{"compound": "BaZn2(PO4)2", "space_group": "P21/c", "system": "Li_Zn, site 4e at 0.43 0.07 0.71, in the growth that favours it most", "method": "r²SCAN with HSE06 band edges", "remark": "further charges may be stable", "formation energy (EF = Eg/2) [eV]": 0.12}